When K2SeI2Br4 (I4/m, No. 87) is calculated with r²SCAN+rVV10, the mean electron mass is 0.54 electron masses.

We ran WC on InAl2PAs2 (I-4m2) and found that its mean electron mass is 0.10 electron masses.

When CuZnV2O6 (P-1, No. 2) is calculated with r²SCAN+U, the energy of formation is -1.9 eV per atom.

We ran r²SCAN+rVV10 with HSE06 band edges on the CuS2 (110)/ScPdSb (110) interface (remark: this method failed a lab check: a barrier's change between two metals on one substrate) and found that its electron barrier is 0.59 eV and its hole barrier is -0.19 eV.

We ran SevenNet-0 (machine-learned potential) on Hf4C2AsSe (P-6m2, No. 187) and found that its bulk modulus is 156 GPa.

We ran r²SCAN+rVV10 on a-Si0.54Al0.26La0.14B0.06O0.79N0.65 (remark: a learned potential made the glass) and found that its harmonic heat capacity (500 K) is 0.766 J/(g K) and its harmonic heat capacity (600 K) is 0.814 J/(g K).

When a V_O center in clinopyroxene CaZnGe2O6 (C2/c, No. 15) (on the 8f position with (x, y, z) = (0.14, 0.26, 0.66)) is calculated with r²SCAN with HSE06 band edges (remark: further charges may be stable), the transition level above valence band (+2/0) is 2.40 eV and the transition level below conduction band (+2/0) is 2.10 eV.

We ran r2SCAN on MgRh2Ga (P4/mmm) and found that its nearest neighbours (Mg–Rh) is 2.62 Å and its nearest neighbours (Rh–Ga) is 2.62 Å.